Ca₂Sb₃Zn₂ [C2/m] | r²SCAN+rVV10 shifted to the HSE06 gap | calculated onset–gap separation (E_onset − E_gap): 0.40 eV | photon energy hν at the 10 per micron onset of direct absorption: 1.42 eV | α_dir(589 nm): 18 per μm | photovoltaic efficiency limit of a 0.5 μm film from direct optical transitions: 12.2 %
InAl3As4 [P-43m], Pm on In's site, in the growth that favours it most | r²SCAN with HSE06 band edges | defect formation energy with EF halfway between the VBM and CBM: 2.31 eV
Ge₄Ir₃RhSr₂ [P4̄m2] | DFT (r2SCAN) | N_4d(EF) of Sr in states/(eV·Sr atom): 0.35 | N_4d(EF) of Rh in states/(eV·Rh atom): 0.30 | N_5d(EF) of Ir in states/(eV·Ir atom): 0.49 | N_4s(EF) of Ge in states/(eV·Ge atom): 0.048 | N_4p(EF) of Ge in states/(eV·Ge atom): 0.36
AuBa₂In₄Pt [Amm2] | DFT (r2SCAN) | Fermi-level density of states: 0.52 per eV per atom
Ag₂S₅Sb₂Se [Cm] | DFT (PBEsol) | highest Γ-point phonon frequency of the simulation cell: 438.2 cm⁻¹
Au₆InMg [I4/mmm] | DFT (r2SCAN) | mean Bader charge on magnesium atoms: 1.65 e | mean Bader charge on gold atoms: -0.43 e | mean Bader charge on indium atoms: 0.92 e
FeTa₆W [I4/mmm] | DFT (r2SCAN) | plasma frequency: 5.10 eV | r.m.s. Fermi speed: 4.89 ×10⁵ m/s | ρλ: 9.98 ×10⁻¹⁶ Ω m² | minimum plasma frequency: 3.77 eV | largest principal value of ωp: 5.65 eV | product of resistivity and electron mean free path along the most favourable axis: 8.09 ×10⁻¹⁶ Ω m²
AuLaSn [P6₃mc], (0001) plane strained biaxially by +1% | vdW-DF | strain energy per atom: 2.069 meV/atom | half-trace of the in-plane stress tensor (compression negative): 1.161 GPa